crystal & symmetry & method & result \\
\hline
C2H13NO12Se2U & P-1 & r2SCAN+rVV10 & energy above the convex hull 280 meV per atom; cohesive energy (E_coh) 4.11 eV atom⁻¹; calculated density 3.37 g/cm³; formation energy with SOC -1.012 eV atom⁻¹ \\
Rb2Al2Si3O10 & Fdd2 & r²SCAN & energy above the convex hull 14 meV per atom; cohesive energy (E_coh) 6.03 eV atom⁻¹; calculated density 2.97 g/cm³ \\
AuSb2F12 & P-1 & r2SCAN+rVV10 & energy above the convex hull 0.0 meV per atom; cohesive energy (E_coh) 3.51 eV atom⁻¹; calculated density 5.32 g/cm³; formation energy with SOC -2.168 eV atom⁻¹ \\
C26H32N8O6S2 & P-1 & r2SCAN+rVV10 & energy above the convex hull 222 meV per atom; cohesive energy (E_coh) 4.75 eV atom⁻¹; calculated density 1.40 g/cm³ \\